First-principles data

| formula | symmetry | theory | result |
|---|---|---|---|
| Ni3IrCu2 | No. 70 | r2SCAN with spin–orbit coupling | magnetic anisotropy constant 8.77 MJ/m³; magnetic anisotropy energy 0.95 meV per magnetic atom; magnetic anisotropy field 49 T; magnetic hardness parameter 7.31; bound on the energy product 41 kJ/m³; spin magnetisation 0.45 T |
| Fe3Zn4 | P63/m | r2SCAN with spin–orbit coupling | magnetic anisotropy constant 0.13 MJ/m³; magnetic anisotropy energy 0.025 meV per magnetic atom; magnetic anisotropy field 0.33 T; magnetic hardness parameter 0.40; bound on the energy product 179 kJ/m³; spin magnetisation 1.01 T |
| VMo3Ga2C2 | P3m1 | r2SCAN with spin–orbit coupling | magnetic anisotropy constant -0.031 MJ/m³; magnetic anisotropy energy -0.020 meV per magnetic atom; spin magnetisation 0.06 T |
| VCoP | Pnma | r2SCAN with spin–orbit coupling | magnetic anisotropy constant 0.059 MJ/m³; magnetic anisotropy energy 0.012 meV per magnetic atom |
| Fe2Pt3Ag | P4/mmm | r2SCAN with spin–orbit coupling | magnetic anisotropy constant 3.24 MJ/m³; magnetic anisotropy energy 0.89 meV per magnetic atom; magnetic anisotropy field 8.2 T; magnetic hardness parameter 2.04; bound on the energy product 195 kJ/m³; spin magnetisation 0.99 T |